Computed values

- ScZr2Fe (Immm): r2SCAN unit cell volume (8 atoms) 159.1 Å³
- Mg2Zn2Se3Te (Cm): r2SCAN unit cell volume 416.6 Å³, number of atoms in the cell 16
- NaPO3NH3 (monosodium phosphoramidate) (P63): r2SCAN unit-cell volume 171.2 Å³, number of formula units Z 2
- KNaNb2O6 (potassium sodium niobate) (R3): RPBE cell volume (hexagonal axes, 30 atoms) 403.6 Å³
- Al2NAs (P-4m2): SevenNet-0 (machine-learned potential) unit cell volume (Z = 1) 63.35 Å³
- Ga2AlN3 (P3m1): PBEsol unit cell volume (6 atoms) 66.56 Å³, volume per atom 11.09 Å³
- ZnTeCl (P21/m): PBE+D3(BJ) (remark: doubtful: it relaxed to a cell whose proportions differ from the given one's by over 8%) unit cell volume 161.3 Å³, number of formula units Z 2
- CaCu5 (P6/mmm): PW91 unit cell volume (6 atoms) 91.37 Å³, volume per atom 15.23 Å³
- NaCuHgSnSSe3 (P1): LDA unit cell volume 200.4 Å³, number of atoms in the cell 8
- Cs2CuVO4 (C2/m): r2SCAN+U volume of the conventional unit cell (Z = 4) 720.3 Å³
- PbZnSSe (R3m): r2SCAN unit cell volume (hexagonal axes) 999.6 Å³, number of atoms in the cell 36, volume per atom 27.77 Å³
- NaCl-type barium sulfide: r2SCAN+D3 volume of the unit cell 261.3 Å³, number of formula units Z 4